Computed values

r²SCAN shifted to the HSE06 gap run on K2(AsF6)F2 (C2/m) finished: refractive index along the b axis at 589 nm = 1.34, index of refraction at 589 nm along a principal axis tilted 22° from a = 1.35, principal refractive index at 589 nm (axis inclined 46° to c) = 1.49
r²SCAN+rVV10 shifted to the HSE06 gap run on PaPdTlSe3 (Cmcm) finished: refractive index na at 589 nm = 3.87, refractive index along the b axis at 589 nm = 3.48, refractive index at 589 nm for light polarized along c = 4.82
r2SCAN meta-GGA run on Rb3Cs2F6 (C2/m) finished: main component Vzz of the EFG tensor at Cs = 4.46 ×10²¹ V/m², EFG asymmetry parameter η at the Cs site = 0.20, Cs quadrupolar coupling constant CQ (absolute value) = 0.370 MHz, highest NQR transition frequency for Cs = 0.079 MHz
r2SCAN meta-GGA run on CeRuIn (C2/m) finished: unscreened plasma frequency = 2.29 eV, Fermi-surface rms average of vF = 2.61 ×10⁵ m/s, product of electrical resistivity ρ and carrier mean free path λ = 26.2 ×10⁻¹⁶ Ω m², lowest Drude plasma frequency = 1.68 eV, largest principal value of ωp = 2.78 eV, resistivity × MFP along the best axis = 19.2 ×10⁻¹⁶ Ω m²